At the HSE06 hybrid DFT level, BaMnTeO6 (space group P312) shows a calculated band gap of 4.21 eV.
According to r2SCAN meta-GGA, Mg4SnTe5 (space group Imm2) has a conduction-band effective mass of 0.70 m0.
According to r2SCAN+rVV10, AgP15 (space group P-1) (at 600 K) has a 50% quantile of the κ_L-weighted phonon frequency distribution for a 100 nm grain size of 149 1/cm and a 90% quantile of the κ_L-weighted phonon frequency distribution for a 100 nm grain size of 230 1/cm.
At the r2SCAN meta-GGA level, CaPdGe3 (space group I4mm) shows a calculated density of 6.11 g/cm³, an energy relative to competing phases of 43 meV per atom, a cohesive energy (E_coh) of 4.06 eV/atom and an electronic density of states at the Fermi level N(E_F) of 0.33 per eV per atom.
According to r2SCAN meta-GGA, LaIrPdGe2 (space group P4/nmm) has a bare conduction-electron plasma energy E_p of 4.16 eV, a minimum unscreened plasma energy over polarizations of 2.59 eV, a lowest-energy plasmon of 13.61 eV, a LSPR quality factor −ε′/ε″ (λ = 633 nm) of 0.12, a solar absorptivity of the opaque material of 46 % and a VLT (10 nm film) of 32 %.
At the DFT (PBEsol) level, Pt2SnGeSe2 (space group P2_1) (ε_biax = -4.5% in the (001) plane, all other strains zero) shows a strain-induced change in total energy of 89.74 meV per atom and a mean in-plane stress σ_∥ (positive = tensile) of -18.24 GPa.
At the r2SCAN meta-GGA level, MgPd2Au8 (space group Immm) shows a palladium 4d density of states at the Fermi energy per eV per palladium atom of 0.35 and a gold 5d density of states at the Fermi energy per eV per gold atom of 0.095.
At the r2SCAN+rVV10 level, Mg2Sn2Bi (space group P2_1/m) shows a bismuth 6p occupation number per atom of 3.6 and a band center ε_6p − E_F of occupied Bi states of -2.83 eV.
According to r2SCAN meta-GGA, Fe2Pt4Cu3 (space group C2/m) has a modulus of the Fe atomic spin moment with SO coupling of 3.37 Bohr magnetons, a modulus of the Pt atomic spin moment with SO coupling of 0.28 Bohr magnetons and a total spin mag. moment incl. SO coupling of 7.65 μB per formula unit.
At the r2SCAN+rVV10 level, GaAlS2 (space group R3m) shows a heat of formation of -0.90 eV/atom.
According to r2SCAN meta-GGA, NiPd2Bi4 (space group C2/m) has a ⟨q_Bader⟩(Ni) of -0.15 e, a ⟨q_Bader⟩(Pd) of -0.50 e and a ⟨q_Bader⟩(Bi) of 0.29 e.
At the r2SCAN+rVV10 with HSE06 band edges level, interstitial tellurium in MgHg3Te4 (space group P-43m) shows a zero-phonon line for hole capture in charge state +1 of 0.43 eV and a lattice reorganization energy λ (h⁺ capture, initial q = +1) of 0.71 eV.
According to r2SCAN+rVV10, GdRhCl6 (space group C2) has an intralayer hole effective mass of 4.3 m0, an effective hole mass for density of states calculations of 4.4 m0, a valence band effective density of states N_v at 300 K of 2.3e+20 per cm³, an energy separation to the next valence band of the same spin of 0.15 eV and an energy distance to the opposite-spin VBM of 0.03 eV.
According to r2SCAN meta-GGA, Np2Se5 (space group P4_2/nmc) has a DOS at E_F with SOC of 0.71 per eV per atom.
According to a test of r2SCAN+U's magnetic order (no splitting calculated), LuTiO3 (space group Cc) (remark: not an altermagnet) has a HSE06 mean altermagnetic band splitting of 0.000 eV.
According to r2SCAN+U, RbV2(PO4)3 (space group C2) has a ⟨q_Bader⟩(Rb) of 0.90 e, a ⟨q_Bader⟩(V) of 2.36 e, a ⟨q_Bader⟩(P) of 3.90 e and a ⟨q_Bader⟩(O) of -1.44 e.
At the r2SCAN+rVV10 level, C7H11N3O2S (space group P-1) shows an energy spacing of the two uppermost valence bands of 0.10 eV.
According to DFT (PBEsol), In4AlAs3Sb2 (space group R3m) has an elastic constant C33 of 97.71 GPa, an elastic constant C44 of 21.92 GPa, a Hill-averaged Poisson ratio of 0.296, a hardness (Vickers, empirical estimate) of 3.658 GPa, a speed of sound (longitudinal, polycrystalline) of 3.949 km/s and a v_t (polycrystal) of 2.126 km/s.
According to r2SCAN meta-GGA, Ca2Au3Zn4Sn (space group P-4m2) has a calculated band gap with SOC of 0.00 eV.
At the r2SCAN meta-GGA level, SnNb3O6 (space group P6_3/mcm) (remark: In frozen waves, with the same functional and other k-points, the mode nearest to the one at 148 cm⁻¹ lies at 158, so that frequency is doubtful) shows a dω/dP of the highest-frequency phonon of 3.9 cm-1/GPa, a Gruneisen parameter of the highest phonon mode of 0.67, a lowest Grüneisen parameter among modes from 50 cm-1 upward of -0.02 and a B_0 of 116 GPa.
According to r2SCAN meta-GGA, CaP2N4 (space group Cc) has a largest component of the Pockels tensor of 2.16 pm/V, a maximum n³r of 18.8 pm/V and a largest electro-optic n³r normalised to the permittivity along the field of 1.95 pm/V.
At the r2SCAN+rVV10 level, rhombohedral Zr3O(10-11)/α-Pt2Si(112) shows a separation work of 4.30 J/m2, a d_min (film–substrate) of 2.59 Å and an interfacial contact potential of -2.29 eV.
At the r2SCAN meta-GGA level, Y11Si10 (space group I4/mmm) shows a d_NN(Si–Si) of 2.41 Å and a closest Y–Si contact distance of 2.82 Å.
At the MACE-MPA-0 (machine-learned potential) level, Ru3Mo3Ni2 (space group P4mm) shows an elastic constant C44 of 118.8 GPa, a Hill-averaged Poisson ratio of 0.337, a speed of sound (longitudinal, polycrystalline) of 6.232 km/s, a v_t (polycrystal) of 3.094 km/s and a θ_D from elastic constants of 430.5 K.
At the DFT (PBEsol) level, Ag4OBrI (space group I4mm) (in the unit cell of Na4OBrI) shows an electronic density of states near the Fermi level (within about 0.2 eV) of 0.270 states/eV per atom.
At the r2SCAN+rVV10 level, KBiHg2Br8 (space group P-1) shows a volume of 33.9 Å3/atom.
At the r2SCAN meta-GGA level, V5MnNi4 (space group P4/mmm) (remark: doubtful) shows a calculated density of 7.572 g/cm³, an average nearest-neighbour interatomic distance of 2.516 Å, a length of lattice vector a of 2.516 Å, a unit-cell edge length c of 18.85 Å and an average nearest-neighbor distance at the 8-coordinate Ni site of 2.538 Å.
At the r2SCAN meta-GGA level, V4Ga2C (space group Fd-3m) shows a DOS at the Fermi level of 0.36 per eV per atom.
According to r2SCAN+rVV10, SrTe3 (space group P4/mmm) has a zz component of the Sr electric-field-gradient tensor in its principal axis system of 1.27 ×10²¹ V/m², an EFG asymmetry (Sr) of 0.00, a size of the Sr NMR quadrupolar coupling C_Q of 9.38 MHz and a highest nuclear quadrupole resonance frequency of strontium of 1.56 MHz.
At the r2SCAN meta-GGA level, NbAl (space group Cmmm) shows a minimum site-exchange energy of two unlike atoms of 0.99 eV.
At the WC level, RbSnSe2F (space group P21/m) (remark: doubtful: it includes the strain energy of another functional's geometry) shows a heat of formation of -1.29 eV/atom.
At the r2SCAN meta-GGA level, Sc4HfCo5 (space group P4/mmm) shows a bare conduction-electron plasma energy E_p of 4.30 eV, a minimum unscreened plasma energy over polarizations of 4.14 eV, a lowest-energy plasmon of 14.03 eV, a solar absorptivity of the opaque material of 50 %, a VLT (10 nm film) of 25 % and a spectral width of the indefinite-permittivity range of 0.00 eV.